DFT results

MgInAsSe in #160 / HSE06 / magnetic moment per formula unit 0.00 μB
Ba2YMn3O7 in #47 / r2SCAN (remark: the magnetic order is undecided) / magnetic moment per formula unit 3.42 μB
Cu16Cd7FeSn8Te16S16 in #42 / r2SCAN+rVV10 / magnetic moment per formula unit 0.00 μB
CsBa4Si5 in Cmcm / r2SCAN+rVV10 (remark: the magnetic order is undecided) / magnetic moment per formula unit 0.53 μB
LuMnMo2ReO12 in #146 / r2SCAN+U / magnetic moment per formula unit 0.00 μB
SrI2-type CaCl2 / r2SCAN / magnetic moment per formula unit 0.00 μB
FeCuGe in #57 / r2SCAN / magnetic moment per formula unit 0.00 μB
Re2BeB in #38 / r2SCAN / magnetic moment per formula unit 0.00 μB